Calculated properties

Crystal; Space group; Functional; Remark; Result
ScWB4; Immm; r²SCAN; metallic, and in good metals electrons carry most of the heat; "bulk over shear modulus 1.17; longitudinal sound speed 8.35 km/s; transverse sound speed 5.27 km/s; mean sound speed 5.80 km/s; Debye temperature 829 K; minimum lattice thermal conductivity 2.4 W/(m K)"
CsNaMg2As2; P4mm; r²SCAN+rVV10 shifted to the HSE06 gap; -; "calculated onset above band gap 0.12 eV; onset of direct absorption at 10 per μm 2.43 eV; direct absorption at 589 nm 5.2 per μm; efficiency of an ideal solar cell 0.5 μm thick by direct absorption 27.6 %"
TaNi7P2; I4/mmm; r²SCAN; -; "density 9.16 g/cm³; energy above competing phases 33 meV/atom; cohesive energy 5.16 eV/atom; states at Fermi level 0.76 per eV per atom"
Sc6Te3Se2S; C2/m; r²SCAN; -; volume 22.4 Å³/atom